a-Se0.63Ge0.37 | r²SCAN+rVV10 (remark: a learned potential made the glass; its conductivities tend to be high) | Cahill-Watson-Pohl minimum thermal conductivity at T = 300 K 0.29 W m-1 K-1 | high-temperature limit of the Cahill-Pohl minimum thermal conductivity 0.29 W m-1 K-1 | longitudinal speed of sound 2.40 km s⁻¹ | S-wave velocity 1.31 km s⁻¹
RbBSe3 [P2_1/c], P_Se defect, 4e Wyckoff site, (x, y, z) = (0.44, 0.68, 0.68) | r²SCAN+rVV10 with HSE06 band edges | 0–0 transition energy for electron capture starting from charge state 0 1.64 eV | relaxation energy for electron capture in charge state 0 1.03 eV | average phonon energy ⟨ħω⟩ for electron trapping at a defect of charge 0 20 meV | lower limit of the Huang-Rhys parameter for electron capture at q = 0 50.9 | classical CC-diagram barrier to nonradiative electron trapping by a defect of charge 0 0.09 eV | free-to-bound emission peak (radiative electron capture, initial q = 0) 0.61 eV
InAl2Cu4BS8 [C2], (001)-plane biaxial strain: +0.5% | hybrid DFT (HSE06) | calculated E_g (direct) 2.656 eV
Ti2NiO5 [Cmcm] | r²SCAN+U | one-dimensional rms displacement of Ni atoms at 0 K 0.040 Å | one-dimensional rms displacement of Ti atoms at 0 K 0.039 Å | one-dimensional rms displacement of O atoms at 0 K 0.056 Å
Tl4Ca3F10 [I4/mmm] | DFT (r2SCAN) | m_e* (DOS) 1.9 m0 | N_c at 300 K 6.5e+19 cm^-3 | gap to the next-higher conduction band 0.02 eV | hole eff. mass 2.3 m0 | effective hole mass for density of states calculations 6.5 m0 | effective density of states in the valence band at 300 K 4.1e+20 cm^-3
CuBaPS4 [I-4], (001)-plane biaxial strain: +3% | vdW-DF-cx | calculated E_g (direct) 2.414 eV
SrSeO3 [P2_1/m], Na_Sr defect, growth conditions giving the lowest defect formation energy | r²SCAN with HSE06 band edges (remark: further charges may be stable) | defect formation energy at mid-gap -0.19 eV
LiCa2Mn2Si5O15H [P-1] | r²SCAN+U | slope of ln(magnetic moment) vs. ln(volume) 0.02 | bulk modulus B 99.0 GPa
AcNa3Sb2Se6 [C2/m] | r²SCAN+rVV10 | NN Sb–Se separation 2.89 Å | NN Na–Se separation 2.92 Å | NN Ac–Se separation 3.08 Å
cubic VRh3 (100)/cubic SiGe (110) junction, fit 2 | r²SCAN+rVV10 (remark: this method failed a lab check: work of separation) | work of separation 4.31 J/m2
BaTe2 [C2/m] | r²SCAN+rVV10 | elastic tensor component C44 9.0 GPa | elastic tensor component C55 19.6 GPa | elastic tensor component C66 16.3 GPa | elastic tensor component C15 7.1 GPa | elastic tensor component C25 5.9 GPa | elastic tensor component C35 -21.9 GPa
Zn8Rh4Sr [I4/mmm] | DFT (r2SCAN) | incompressibility 117 GPa